Task: estimate the r2SCAN+rVV10 result for LiBaGe$_2$ (Pnma, no. 62).
Answer: highest plasma frequency 3.62 eV and ratio of the highest to the middle plasma frequency 1.1

Q: What does r2SCAN+rVV10 give for ScRh3B2 (P6/mmm)?
A: The highest plasma frequency is 4.72 eV and the ratio of the highest to the middle plasma frequency is 1.3.

Q: What does r2SCAN+rVV10 give for Cs$_2$Mo$_3$P$_3$ (P-6m2, no. 187)?
A: The highest plasma frequency is 2.68 eV and the ratio of the highest to the middle plasma frequency is 4.7.

Q: What does r2SCAN+rVV10 give for Sc$_2$Re$_2$C$_3$ (C2/m, no. 12)?
A: The highest plasma frequency is 4.00 eV and the ratio of the highest to the middle plasma frequency is 1.2.